formula, symmetry, theory, result
Ge4SSe3, "Pm, monoclinic", rev-vdW-DF2, volume of the conventional unit cell 183.6 Å³; number of formula units Z 1; volume per atom 22.95 Å³
MoAl5, P6322, GGA-PBE, cell volume 186.0 Å³; number of formula units Z 2
NaCl-type AgI, -, GFN1-xTB (tight binding), cell volume V 231.4 Å³; number of atoms in the cell 8; volume per atom 28.92 Å³
Al7As3Sb4, "Cm, monoclinic", GGA-PBEsol, unit cell volume 736.0 Å³; number of atoms in the cell 28